Simulation summary

- MgSb2S4 (No. 12): r2SCAN+rVV10 root mean square displacement (RMSD) of Mg along the crystallographic a axis at 298 K 0.112 Å, rms displacement of Mg along the b axis at 298 K 0.105 Å, square root of the c-axis mean-square displacement (MSD) of Mg at 298 K 0.133 Å, root mean square displacement (RMSD) of Sb along the crystallographic a axis at 298 K 0.127 Å, rms displacement of Sb along the b axis at 298 K 0.103 Å, square root of the c-axis mean-square displacement (MSD) of Sb at 298 K 0.128 Å
- Pb2(BO3)F (No. 176): r²SCAN square root of the c-axis mean-square displacement (MSD) of F at 298 K 0.217 Å, r.m.s. amplitude of thermal vibration of F transverse to the c-axis at T = 298 K 0.138 Å
- BiGa2AlSe6 (No. 15): r2SCAN+rVV10 root mean square displacement (RMSD) of Bi along the crystallographic a axis at 298 K 0.187 Å, rms displacement of Bi along the b axis at 298 K 0.127 Å, square root of the c-axis mean-square displacement (MSD) of Bi at 298 K 0.123 Å, root mean square displacement (RMSD) of Ga along the crystallographic a axis at 298 K 0.158 Å, rms displacement of Ga along the b axis at 298 K 0.125 Å, square root of the c-axis mean-square displacement (MSD) of Ga at 298 K 0.130 Å
- MgZn3(CO3)4 (R-3): r²SCAN square root of the c-axis mean-square displacement (MSD) of O at 298 K 0.094 Å, r.m.s. amplitude of thermal vibration of O transverse to the c-axis at T = 298 K 0.075 Å
- AgAuS2 (No. 12): r2SCAN+rVV10 root mean square displacement (RMSD) of Ag along the crystallographic a axis at 298 K 0.144 Å, rms displacement of Ag along the b axis at 298 K 0.204 Å, square root of the c-axis mean-square displacement (MSD) of Ag at 298 K 0.137 Å, root mean square displacement (RMSD) of Au along the crystallographic a axis at 298 K 0.127 Å, rms displacement of Au along the b axis at 298 K 0.090 Å, square root of the c-axis mean-square displacement (MSD) of Au at 298 K 0.108 Å
- brownmillerite-type Sr2MnAlO5: r2SCAN+U root mean square displacement (RMSD) of Sr along the crystallographic a axis at 298 K 0.073 Å, rms displacement of Sr along the b axis at 298 K 0.080 Å, square root of the c-axis mean-square displacement (MSD) of Sr at 298 K 0.084 Å, root mean square displacement (RMSD) of Mn along the crystallographic a axis at 298 K 0.112 Å, rms displacement of Mn along the b axis at 298 K 0.055 Å, square root of the c-axis mean-square displacement (MSD) of Mn at 298 K 0.054 Å
- CsRbAuSb (No. 11): r2SCAN+rVV10 root mean square displacement (RMSD) of Au along the crystallographic a axis at 298 K 0.183 Å, rms displacement of Au along the b axis at 298 K 0.175 Å, square root of the c-axis mean-square displacement (MSD) of Au at 298 K 0.175 Å, root mean square displacement (RMSD) of Sb along the crystallographic a axis at 298 K 0.186 Å, rms displacement of Sb along the b axis at 298 K 0.162 Å, square root of the c-axis mean-square displacement (MSD) of Sb at 298 K 0.160 Å
- MnAl2AsO8 (No. 65): r2SCAN+U root mean square displacement (RMSD) of As along the crystallographic a axis at 298 K 0.049 Å, rms displacement of As along the b axis at 298 K 0.052 Å, square root of the c-axis mean-square displacement (MSD) of As at 298 K 0.044 Å, root mean square displacement (RMSD) of O along the crystallographic a axis at 298 K 0.063 Å, rms displacement of O along the b axis at 298 K 0.066 Å, square root of the c-axis mean-square displacement (MSD) of O at 298 K 0.057 Å
- YNiGe3 (No. 65): r²SCAN root mean square displacement (RMSD) of Y along the crystallographic a axis at 298 K 0.076 Å, rms displacement of Y along the b axis at 298 K 0.077 Å, square root of the c-axis mean-square displacement (MSD) of Y at 298 K 0.074 Å, root mean square displacement (RMSD) of Ni along the crystallographic a axis at 298 K 0.079 Å, rms displacement of Ni along the b axis at 298 K 0.067 Å, square root of the c-axis mean-square displacement (MSD) of Ni at 298 K 0.081 Å
- Ca4MgSe5 (R-3m): r2SCAN+rVV10 square root of the c-axis mean-square displacement (MSD) of Ca at 298 K 0.094 Å, r.m.s. amplitude of thermal vibration of Ca transverse to the c-axis at T = 298 K 0.092 Å, square root of the c-axis mean-square displacement (MSD) of Mg at 298 K 0.109 Å, r.m.s. amplitude of thermal vibration of Mg transverse to the c-axis at T = 298 K 0.115 Å, square root of the c-axis mean-square displacement (MSD) of Se at 298 K 0.088 Å, r.m.s. amplitude of thermal vibration of Se transverse to the c-axis at T = 298 K 0.089 Å
- SrNi2V2O8 (No. 110): r2SCAN+U square root of the c-axis mean-square displacement (MSD) of Sr at 298 K 0.111 Å, r.m.s. amplitude of thermal vibration of Sr transverse to the c-axis at T = 298 K 0.100 Å, square root of the c-axis mean-square displacement (MSD) of Ni at 298 K 0.067 Å, r.m.s. amplitude of thermal vibration of Ni transverse to the c-axis at T = 298 K 0.073 Å, square root of the c-axis mean-square displacement (MSD) of V at 298 K 0.070 Å, r.m.s. amplitude of thermal vibration of V transverse to the c-axis at T = 298 K 0.066 Å
- CeHf3O8 (No. 2): r²SCAN root mean square displacement (RMSD) of Ce along the crystallographic a axis at 298 K 0.062 Å, rms displacement of Ce along the b axis at 298 K 0.063 Å, square root of the c-axis mean-square displacement (MSD) of Ce at 298 K 0.060 Å, root mean square displacement (RMSD) of Hf along the crystallographic a axis at 298 K 0.060 Å, rms displacement of Hf along the b axis at 298 K 0.061 Å, square root of the c-axis mean-square displacement (MSD) of Hf at 298 K 0.059 Å
- Lu2ZnO4 (No. 12): r²SCAN root mean square displacement (RMSD) of Lu along the crystallographic a axis at 298 K 0.068 Å, rms displacement of Lu along the b axis at 298 K 0.062 Å, square root of the c-axis mean-square displacement (MSD) of Lu at 298 K 0.067 Å, root mean square displacement (RMSD) of Zn along the crystallographic a axis at 298 K 0.076 Å, rms displacement of Zn along the b axis at 298 K 0.120 Å, square root of the c-axis mean-square displacement (MSD) of Zn at 298 K 0.075 Å
- ZnCN2 (No. 166): r²SCAN square root of the c-axis mean-square displacement (MSD) of Zn at 298 K 0.085 Å, r.m.s. amplitude of thermal vibration of Zn transverse to the c-axis at T = 298 K 0.094 Å, square root of the c-axis mean-square displacement (MSD) of C at 298 K 0.069 Å, r.m.s. amplitude of thermal vibration of C transverse to the c-axis at T = 298 K 0.091 Å, square root of the c-axis mean-square displacement (MSD) of N at 298 K 0.072 Å, r.m.s. amplitude of thermal vibration of N transverse to the c-axis at T = 298 K 0.107 Å
- Li4TiO4 (No. 63): r²SCAN root mean square displacement (RMSD) of Li along the crystallographic a axis at 298 K 0.104 Å, rms displacement of Li along the b axis at 298 K 0.104 Å, square root of the c-axis mean-square displacement (MSD) of Li at 298 K 0.105 Å, root mean square displacement (RMSD) of Ti along the crystallographic a axis at 298 K 0.066 Å, rms displacement of Ti along the b axis at 298 K 0.071 Å, square root of the c-axis mean-square displacement (MSD) of Ti at 298 K 0.066 Å
- LaNi2Si2 (No. 139): r²SCAN square root of the c-axis mean-square displacement (MSD) of La at 298 K 0.074 Å, r.m.s. amplitude of thermal vibration of La transverse to the c-axis at T = 298 K 0.068 Å, square root of the c-axis mean-square displacement (MSD) of Ni at 298 K 0.077 Å, r.m.s. amplitude of thermal vibration of Ni transverse to the c-axis at T = 298 K 0.099 Å, square root of the c-axis mean-square displacement (MSD) of Si at 298 K 0.087 Å, r.m.s. amplitude of thermal vibration of Si transverse to the c-axis at T = 298 K 0.080 Å
- Sm4O4Se3 (Amm2): r²SCAN root mean square displacement (RMSD) of Se along the crystallographic a axis at 298 K 0.119 Å, rms displacement of Se along the b axis at 298 K 0.092 Å, square root of the c-axis mean-square displacement (MSD) of Se at 298 K 0.089 Å
- BaCaZnP2 (Cmc21): r2SCAN+rVV10 root mean square displacement (RMSD) of Ba along the crystallographic a axis at 298 K 0.099 Å, rms displacement of Ba along the b axis at 298 K 0.114 Å, square root of the c-axis mean-square displacement (MSD) of Ba at 298 K 0.100 Å, root mean square displacement (RMSD) of Ca along the crystallographic a axis at 298 K 0.097 Å, rms displacement of Ca along the b axis at 298 K 0.105 Å, square root of the c-axis mean-square displacement (MSD) of Ca at 298 K 0.119 Å
- scheelite SrWO4: r²SCAN square root of the c-axis mean-square displacement (MSD) of Sr at 298 K 0.082 Å, r.m.s. amplitude of thermal vibration of Sr transverse to the c-axis at T = 298 K 0.087 Å, square root of the c-axis mean-square displacement (MSD) of W at 298 K 0.088 Å, r.m.s. amplitude of thermal vibration of W transverse to the c-axis at T = 298 K 0.074 Å, square root of the c-axis mean-square displacement (MSD) of O at 298 K 0.104 Å, r.m.s. amplitude of thermal vibration of O transverse to the c-axis at T = 298 K 0.102 Å
- Mn2GeSe4 (No. 121): r2SCAN+rVV10 square root of the c-axis mean-square displacement (MSD) of Mn at 298 K 0.131 Å, r.m.s. amplitude of thermal vibration of Mn transverse to the c-axis at T = 298 K 0.132 Å, square root of the c-axis mean-square displacement (MSD) of Ge at 298 K 0.107 Å, r.m.s. amplitude of thermal vibration of Ge transverse to the c-axis at T = 298 K 0.121 Å, square root of the c-axis mean-square displacement (MSD) of Se at 298 K 0.133 Å, r.m.s. amplitude of thermal vibration of Se transverse to the c-axis at T = 298 K 0.124 Å
- Sr6Sb2AsP (No. 14): r2SCAN+rVV10 root mean square displacement (RMSD) of Sr along the crystallographic a axis at 298 K 0.138 Å, rms displacement of Sr along the b axis at 298 K 0.127 Å, square root of the c-axis mean-square displacement (MSD) of Sr at 298 K 0.143 Å, root mean square displacement (RMSD) of Sb along the crystallographic a axis at 298 K 0.134 Å, rms displacement of Sb along the b axis at 298 K 0.114 Å, square root of the c-axis mean-square displacement (MSD) of Sb at 298 K 0.148 Å
- Rb2Si2S5 (No. 15): r2SCAN+rVV10 root mean square displacement (RMSD) of Rb along the crystallographic a axis at 298 K 0.177 Å, rms displacement of Rb along the b axis at 298 K 0.178 Å, square root of the c-axis mean-square displacement (MSD) of Rb at 298 K 0.162 Å, root mean square displacement (RMSD) of Si along the crystallographic a axis at 298 K 0.129 Å, rms displacement of Si along the b axis at 298 K 0.127 Å, square root of the c-axis mean-square displacement (MSD) of Si at 298 K 0.130 Å
- Rb2CuTaSe4 (No. 70): r2SCAN+rVV10 root mean square displacement (RMSD) of Ta along the crystallographic a axis at 298 K 0.094 Å, rms displacement of Ta along the b axis at 298 K 0.120 Å, square root of the c-axis mean-square displacement (MSD) of Ta at 298 K 0.120 Å, root mean square displacement (RMSD) of Se along the crystallographic a axis at 298 K 0.123 Å, rms displacement of Se along the b axis at 298 K 0.154 Å, square root of the c-axis mean-square displacement (MSD) of Se at 298 K 0.150 Å
- Hf2TlC MAX phase: r²SCAN square root of the c-axis mean-square displacement (MSD) of Hf at 298 K 0.055 Å, r.m.s. amplitude of thermal vibration of Hf transverse to the c-axis at T = 298 K 0.056 Å, square root of the c-axis mean-square displacement (MSD) of Tl at 298 K 0.065 Å, r.m.s. amplitude of thermal vibration of Tl transverse to the c-axis at T = 298 K 0.090 Å, square root of the c-axis mean-square displacement (MSD) of C at 298 K 0.070 Å, r.m.s. amplitude of thermal vibration of C transverse to the c-axis at T = 298 K 0.062 Å
- LaCdSbO (P4/nmm): r²SCAN square root of the c-axis mean-square displacement (MSD) of O at 298 K 0.103 Å, r.m.s. amplitude of thermal vibration of O transverse to the c-axis at T = 298 K 0.091 Å
- Be2SnSiP4 (No. 82): r²SCAN square root of the c-axis mean-square displacement (MSD) of Be at 298 K 0.088 Å, r.m.s. amplitude of thermal vibration of Be transverse to the c-axis at T = 298 K 0.089 Å, square root of the c-axis mean-square displacement (MSD) of Sn at 298 K 0.078 Å, r.m.s. amplitude of thermal vibration of Sn transverse to the c-axis at T = 298 K 0.076 Å, square root of the c-axis mean-square displacement (MSD) of Si at 298 K 0.074 Å, r.m.s. amplitude of thermal vibration of Si transverse to the c-axis at T = 298 K 0.075 Å
- Ca2MgSb2 (No. 36): r2SCAN+rVV10 root mean square displacement (RMSD) of Ca along the crystallographic a axis at 298 K 0.109 Å, rms displacement of Ca along the b axis at 298 K 0.126 Å, square root of the c-axis mean-square displacement (MSD) of Ca at 298 K 0.158 Å, root mean square displacement (RMSD) of Mg along the crystallographic a axis at 298 K 0.103 Å, rms displacement of Mg along the b axis at 298 K 0.114 Å, square root of the c-axis mean-square displacement (MSD) of Mg at 298 K 0.131 Å
- LiZnAsO4·H2O (Pna21): r²SCAN root mean square displacement (RMSD) of O along the crystallographic a axis at 298 K 0.140 Å, rms displacement of O along the b axis at 298 K 0.136 Å, square root of the c-axis mean-square displacement (MSD) of O at 298 K 0.148 Å
- La2AgAlTe5 (No. 36): r2SCAN+rVV10 root mean square displacement (RMSD) of Ag along the crystallographic a axis at 298 K 0.164 Å, rms displacement of Ag along the b axis at 298 K 0.197 Å, square root of the c-axis mean-square displacement (MSD) of Ag at 298 K 0.252 Å, root mean square displacement (RMSD) of La along the crystallographic a axis at 298 K 0.091 Å, rms displacement of La along the b axis at 298 K 0.121 Å, square root of the c-axis mean-square displacement (MSD) of La at 298 K 0.108 Å
- Sr2VS4 (Pnn2): r2SCAN+rVV10 root mean square displacement (RMSD) of Sr along the crystallographic a axis at 298 K 0.141 Å, rms displacement of Sr along the b axis at 298 K 0.132 Å, square root of the c-axis mean-square displacement (MSD) of Sr at 298 K 0.148 Å, root mean square displacement (RMSD) of V along the crystallographic a axis at 298 K 0.102 Å, rms displacement of V along the b axis at 298 K 0.105 Å, square root of the c-axis mean-square displacement (MSD) of V at 298 K 0.100 Å
- Rb2ZnGeSe4 (No. 121): r2SCAN+rVV10 square root of the c-axis mean-square displacement (MSD) of Rb at 298 K 0.111 Å, r.m.s. amplitude of thermal vibration of Rb transverse to the c-axis at T = 298 K 0.147 Å, square root of the c-axis mean-square displacement (MSD) of Zn at 298 K 0.102 Å, r.m.s. amplitude of thermal vibration of Zn transverse to the c-axis at T = 298 K 0.140 Å, square root of the c-axis mean-square displacement (MSD) of Ge at 298 K 0.095 Å, r.m.s. amplitude of thermal vibration of Ge transverse to the c-axis at T = 298 K 0.113 Å
- Na3Gd(BO3)2 (No. 14): r²SCAN root mean square displacement (RMSD) of Na along the crystallographic a axis at 298 K 0.139 Å, rms displacement of Na along the b axis at 298 K 0.123 Å, square root of the c-axis mean-square displacement (MSD) of Na at 298 K 0.111 Å, root mean square displacement (RMSD) of Gd along the crystallographic a axis at 298 K 0.069 Å, rms displacement of Gd along the b axis at 298 K 0.075 Å, square root of the c-axis mean-square displacement (MSD) of Gd at 298 K 0.073 Å